Computed values

| Crystal | Functional | Remark | Static dielectric constant |
|---|---|---|---|
| ZrHfLaOxNy glass (Zr:Hf:La = 58:27:15, O:N = 72:28) | r²SCAN | a learned potential made the glass | 26.6 |
| Zn₀.₇₇In₀.₁₃W₀.₁O₁.₂₆₅ glass | r²SCAN | a learned potential made the glass | 14.833 |